Calculated properties

Ba3SeSi3Sn (R3c) | r2SCAN+rVV10 | unit cell volume (hexagonal axes, 48 atoms): 1565 Å³
AlNbO4 (F-43m) | SevenNet-0+D3(BJ) (machine-learned potential) | volume of the unit cell (24 atoms): 582.9 Å³
SiGe7 (P-43m) | DFT-LDA | cell volume: 172.1 Å³ | number of formula units Z: 1
AgGe2LaRu2 (P4mm) | rev-vdW-DF2 | conventional cell volume: 116.3 Å³ | number of atoms in the cell: 6
AgBiO3 (C2/m) | r²SCAN | unit cell volume: 306.0 Å³ | number of formula units Z: 4
MgMn2Tb2 (P4/mbm) | GGA-PBE | unit cell volume: 225.5 Å³ | number of formula units Z: 2
Os2ScSi2 (I4/mmm) | r2SCAN+rVV10 | cell volume (Z = 2): 157.6 Å³
As2BrCa4I (R-3m) | r²SCAN | unit cell volume (hexagonal axes): 712.0 Å³ | number of atoms in the cell: 24
GaInSb2 (Pmm2) | HSE | unit cell volume: 102.5 Å³ | number of formula units Z: 1
AgAs2In3Te2 (P-4m2) | PET-OMat-S (machine-learned potential) | conventional cell volume: 257.9 Å³ | number of formula units Z: 1
MnNiO8Se2 (P-3m1) | r2SCAN+U | unit cell volume: 154.2 Å³ | number of formula units Z: 1 | volume per atom: 12.85 Å³
AgCl6KMg2 (Pmc21) | r2SCAN+rVV10 | conventional cell volume: 440.8 Å³ | number of formula units Z: 2 | volume per atom: 22.04 Å³